Computed values

* TiCuAl (I4mm): PBEsol minimum optical phonon frequency ω$_{min}$ at the Γ point (imaginary modes negative) 187.4 cm⁻¹, 300 K lattice-scattering resistivity in the basal plane 24.74 uOhm cm, ρ$_{c}$ (phonon-limited, 300 K) 20.28 uOhm cm, total EPC strength λ 0.264, average distance an electron travels between collisions at 300 K 6.260 nm
* HfSiC$_{2}$ (R3m, #160): optB88-vdW minimum optical phonon frequency ω$_{min}$ at the Γ point (imaginary modes negative) 142.3 cm⁻¹